DFT results

r2SCAN run on Tb5Au2Sb (space group I4/mcm) finished: unit cell volume (32 atoms) = 849.6 Å³
PBEsol run on BaMoWO6 (space group P312) finished: unit cell volume = 136.7 Å³, number of formula units Z = 1
PBEsol run on Cd3Zn2Se3TeS (space group Cm) finished: unit cell volume = 520.6 Å³, number of formula units Z = 2
BLYP run on CaC2-type LuC2 finished: unit cell volume (6 atoms) = 80.82 Å³
r2SCAN run on SnSi7 (space group R3) finished: unit cell volume (hexagonal axes) = 473.2 Å³, number of atoms in the cell = 24
optB88-vdW run on CaZrPd2 (space group P4/mmm) finished: unit cell volume (Z = 1) = 83.11 Å³
PBEsol run on Ba4CuAuSi6 (space group Fmm2) finished: unit cell volume = 1193 Å³, number of formula units Z = 4
PBEsol run on BaSr2In3Sn3H3 (space group R3) finished: unit cell volume (hexagonal axes) = 873.9 Å³, number of atoms in the cell = 36
Stillinger-Weber (force field) run on Cd4Zn4Te3S5 (space group Cm) finished: unit cell volume = 814.6 Å³, number of formula units Z = 2, volume per atom = 25.46 Å³
r2SCAN run on CsLu2Zr2N5 (space group R-3m) finished: unit cell volume (hexagonal axes) = 441.0 Å³, number of formula units Z = 3, volume per atom = 14.70 Å³
PET-OMat-S (machine-learned potential) run on Cu2AuSn (space group Fm-3m) finished: unit cell volume (Z = 4) = 259.9 Å³, volume per atom = 16.24 Å³
r2SCAN+rVV10 run on S (space group P3121) finished: unit cell volume (3 atoms) = 73.95 Å³